Calculations on BeZnSn2As4 (I-42m) with r2SCAN yield an average LO phonon energy of 29 meV.